DFT results

Calculations on In2GaN3 (P-3m1) (+1% biaxial strain in the (0001) plane) with PBEsol (remark: without LO-TO splitting) yield a top optical phonon of 546 cm⁻¹.

With PBE, we obtain for rock salt ScAs ((001) biaxial strain, ε = +2.4%) (remark: without LO-TO splitting) a top optical phonon of 240 cm⁻¹.

Calculations on Zn2SSe (P3m1, no. 156) ((0001) biaxial strain, ε = -0.8%) with Stillinger-Weber (force field) (remark: without LO-TO splitting) yield a top optical phonon of 449 cm⁻¹.

Calculations on MgGeN2 (P3m1, no. 156) with PET-OMAD-S (machine-learned potential) (remark: without LO-TO splitting) yield a top optical phonon of 816 cm⁻¹.

With PET-OMAD-S (machine-learned potential), we obtain for NaLaS2 (R-3m) (remark: without LO-TO splitting) a top optical phonon of 246 cm⁻¹.

With PBEsol, we obtain for cristobalite-like GeSe2 (I-42d) (remark: without LO-TO splitting) a top optical phonon of 290 cm⁻¹.

With PBEsol, we obtain for TaNbGe (P3m1) (remark: without LO-TO splitting) a top optical phonon of 277 cm⁻¹.

With rSCAN, we obtain for SnGeSSe (R3m, no. 160) (remark: without LO-TO splitting) a top optical phonon of 235 cm⁻¹.

Calculations on Zn2MgO3 (I-4m2, no. 119) ((100) biaxial strain, ε = +2%) with PBEsol (remark: without LO-TO splitting) yield a top optical phonon of 567 cm⁻¹.

Calculations on ZnMgO2 (P-6m2, no. 187) ((0001) biaxial strain, ε = -2%) with PBEsol (remark: without LO-TO splitting) yield a top optical phonon of 564 cm⁻¹.

With PBEsol, we obtain for FeNbSb half-Heusler (at 12 GPa) (remark: without LO-TO splitting) a top optical phonon of 301 cm⁻¹.

Calculations on Li2TiB2O6 (R-3, no. 148) with HSE06 (remark: without LO-TO splitting) yield a top optical phonon of 1232 cm⁻¹.